With DFT (PBEsol), we obtain for tetragonal ordered SrHf0.5Ti0.5O3 (P4/mmm) a volume of the unit cell (10 atoms) of 128.9 Å³.
With r2SCAN meta-GGA, we obtain for OsHg (P4/mmm) a volume of the unit cell (Z = 1) of 34.74 Å³.
Calculations on cubic HfTaTc2 (Fm-3m) with r2SCAN meta-GGA yield a volume of the unit cell of 263.7 Å³, a number of atoms in the cell of 16 and a volume per atom of 16.48 Å³.
Calculations on orthorhombic Hf2Ni3Si4 (Cmce) with r2SCAN meta-GGA yield a volume of the unit cell of 477.4 Å³ and a number of formula units Z of 4.
With r2SCAN+rVV10, we obtain for tetragonal ordered CdSn0.5Si0.5P2 (I-4) a volume of the unit cell of 369.1 Å³, a number of atoms in the cell of 16 and a volume per atom of 23.07 Å³.
Calculations on LaAg2HgSi (I4mm) with HSE06 hybrid DFT yield a volume of the unit cell (Z = 2) of 221.6 Å³.
Calculations on trigonal Ca3Ag2 (P-3m1) with r2SCAN+SOC yield a volume of the unit cell of 148.7 Å³, a number of atoms in the cell of 5 and a volume per atom of 29.73 Å³.
With r2SCAN+rVV10, we obtain for rhombohedral CaAl2Sb2 (R-3m) a volume of the unit cell (hexagonal axes) of 422.6 Å³, a number of formula units Z of 3 and a volume per atom of 28.17 Å³.
With DFT (PBE), we obtain for NaInO2 (R-3m) a volume of the unit cell (hexagonal axes) of 189.7 Å³, a number of atoms in the cell of 12 and a volume per atom of 15.81 Å³.
Calculations on tetragonal InGaN2 (P-4m2) with DFT (PBEsol) yield a volume of the unit cell of 53.25 Å³ and a number of formula units Z of 1.
Calculations on trigonal SrPb2Se3 (P-3m1) with SCAN+rVV10 yield a volume of the unit cell of 177.6 Å³ and a number of formula units Z of 1.
With r2SCAN meta-GGA, we obtain for tetragonal MgAl2O4 (I-42d) a volume of the unit cell of 1089 Å³ and a number of atoms in the cell of 84.
With DFT (PBEsol), we obtain for monoclinic Tl2Se5 (C2/m) a volume of the unit cell of 372.3 Å³ and a number of atoms in the cell of 14.
With r2SCAN+rVV10, we obtain for rhombohedral Al2B3N3Sb2 (R3m) a volume of the unit cell (hexagonal axes) of 381.9 Å³ and a number of formula units Z of 3.
With r2SCAN+U, we obtain for orthorhombic NiHf2O5 (Cmcm) a volume of the unit cell of 420.8 Å³ and a number of atoms in the cell of 32.
With r2SCAN meta-GGA, we obtain for Tl2NpTa3O12 (R-3m) a volume of the unit cell (hexagonal axes, Z = 3) of 886.7 Å³ and a volume per atom of 16.42 Å³.